{"compound": "rhombohedral PtBa₂(112̄0) surface", "space_group": "R3̄m, No. 166", "system": "13.5 Å thick film", "method": "DFT (LDA)", "remark": "doubtful: it includes the strain energy of another functional's geometry", "surface energy γ [J m⁻²]": 0.57}
{"compound": "tetragonal Cu₂Au₃Ge(1 1 0) surface", "space_group": "P4/mmm, No. 123", "system": "6.6 Å thick film", "method": "HSE12+SOC", "remark": "doubtful: it includes the strain energy of another functional's geometry", "surface energy γ [J m⁻²]": 0.90}
{"compound": "La7Mo7O30", "space_group": "R-3", "system": "(11-20) surface, ending in O over O and La", "method": "r²SCAN+U", "surface energy γ [J m⁻²]": 0.47}
{"compound": "trigonal Bi₃TeSe₂(0001) surface", "space_group": "P3̄m1, No. 164", "method": "r²SCAN+rVV10", "surface energy γ [J m⁻²]": 0.15}
{"compound": "hexagonal Zr₅CSb₃(112̄0) surface", "space_group": "P6₃/mcm, No. 193", "method": "DFT-r2SCAN", "surface energy γ [J m⁻²]": 1.17}
{"compound": "monoclinic NdNaBr₄(1 1 0) surface", "space_group": "P2/c, No. 13", "method": "r²SCAN+rVV10", "surface energy γ [J m⁻²]": 0.24}
{"compound": "rhombohedral Ta₃HfCu₃O₁₂(112̄3) surface", "space_group": "R3c, No. 161", "method": "DFT-r2SCAN", "surface energy γ [J m⁻²]": 1.02}
{"compound": "Mg5In2Sn2", "space_group": "C2/m", "system": "(001) surface, 18.5 Å film", "method": "DFT-HSE06", "remark": "doubtful: it includes the strain energy of another functional's geometry", "surface energy γ [J m⁻²]": 0.59}
{"compound": "K3Cu5Se5", "space_group": "C2221", "system": "(101) surface", "method": "r²SCAN+rVV10", "surface energy γ [J m⁻²]": 0.32}
{"compound": "orthorhombic GaNi₃Si₅(1 0 0) surface", "space_group": "Imm2, No. 44", "system": "spin-unpolarized", "method": "DFT-r2SCAN", "surface energy γ [J m⁻²]": 1.39}
{"compound": "Mg13Cd4In2Te18", "space_group": "Pmm2", "system": "(100) surface", "method": "DFT-r2SCAN", "surface energy γ [J m⁻²]": 0.22}
{"compound": "tetragonal Au₄VSc(1 1 0) surface", "space_group": "P4/mmm, No. 123", "system": "9.7 Å thick film", "method": "DFT-r2SCAN", "surface energy γ [J m⁻²]": 1.12}
{"compound": "Fe3Te4", "space_group": "C2/c", "system": "(310) surface", "method": "DFT-r2SCAN", "remark": "perhaps lowered by a distortion", "surface energy γ [J m⁻²]": 0.29}
{"compound": "Pt4Zn3Ga", "space_group": "Pmmm", "system": "(801) surface", "method": "r²SCAN+rVV10", "surface energy γ [J m⁻²]": 1.60}
{"compound": "monoclinic Bi₄HfScCa₂(0 0 1) surface", "space_group": "P2/m, No. 10", "system": "a half-occupied layer of Ca termination above 2 Bi", "method": "r²SCAN+rVV10", "surface energy γ [J m⁻²]": 1.03}
{"compound": "tetragonal SnBeAg₂Se₄(1 0 2) surface", "space_group": "I4̄, No. 82", "method": "r²SCAN+rVV10", "surface energy γ [J m⁻²]": 0.56}
{"compound": "ScNiC2", "space_group": "P4/nmm", "system": "(110) surface, no spin", "method": "DFT-r2SCAN", "surface energy γ [J m⁻²]": 1.39}
{"compound": "hexagonal Ru₂Mg₄LiH₁₃(101̄1) surface", "space_group": "P6₃/mmc, No. 194", "system": "MgH termination above MgH₃", "method": "DFT-r2SCAN", "surface energy γ [J m⁻²]": 0.82}
{"compound": "orthorhombic P₃N₅(0 1 0) surface", "space_group": "Pnnm, No. 58", "method": "DFT-r2SCAN", "remark": "may be polar", "surface energy γ [J m⁻²]": 1.05}
{"compound": "cubic AlNbPd₂(1 1 0) surface", "space_group": "Fm3̄m, No. 225", "method": "DFT-r2SCAN", "surface energy γ [J m⁻²]": 1.73}
{"compound": "orthorhombic ReY₂C₂(1 0 1) surface", "space_group": "Pnma, No. 62", "method": "r²SCAN+rVV10", "surface energy γ [J m⁻²]": 1.90}
{"compound": "KAuSn", "space_group": "Pnma", "system": "(010) surface", "method": "DFT-r2SCAN", "surface energy γ [J m⁻²]": 0.34}
{"compound": "triclinic ordered Ge₀.₁₂₅Si₀.₈₇₅(0 1 1̄) surface", "space_group": "P1, No. 1", "method": "DFT-r2SCAN", "surface energy γ [J m⁻²]": 1.42}
{"compound": "orthorhombic InSc₃S(1 0 0) surface", "space_group": "Pnma, No. 62", "system": "Sc termination above In", "method": "DFT-r2SCAN", "surface energy γ [J m⁻²]": 1.40}
{"compound": "K2CuNbS4", "space_group": "Fddd", "system": "(100) surface, 6.9 Å film", "method": "PET-MAD-S 1.6 (machine-learned potential)", "surface energy γ [J m⁻²]": 1.07}
{"compound": "monoclinic LaSrO₄(0 1 0) surface", "space_group": "Cm, No. 8", "system": "4.1 Å thick film", "method": "PET-MAD-S 1.6 (machine-learned potential)", "surface energy γ [J m⁻²]": 0.87}
{"compound": "monoclinic GeSiB₅(0 2 1) surface", "space_group": "C2, No. 5", "method": "r²SCAN+rVV10", "remark": "may be polar", "surface energy γ [J m⁻²]": 2.66}
{"compound": "orthorhombic Nb₃N(1 0 0) surface", "space_group": "Pnma, No. 62", "system": "8.2 Å thick film", "method": "DFT-PBEsol", "surface energy γ [J m⁻²]": 2.57}
{"compound": "orthorhombic CsH₂PO₂(0 1 1) surface", "space_group": "Pnma, No. 62", "method": "DFT-r2SCAN", "surface energy γ [J m⁻²]": 0.18}
{"compound": "monoclinic Be₂Si₂As₃P(2 0 1̄) surface", "space_group": "C2, No. 5", "method": "DFT-r2SCAN", "surface energy γ [J m⁻²]": 1.13}
{"compound": "K3SbS4", "space_group": "I-43m", "system": "(110) surface", "method": "r²SCAN+rVV10", "remark": "may be polar", "surface energy γ [J m⁻²]": 0.77}
{"compound": "orthorhombic V₈CuO₂₀(0 0 1) surface", "space_group": "Amm2, No. 38", "method": "DFT-r2SCAN", "remark": "may be polar", "surface energy γ [J m⁻²]": 0.21}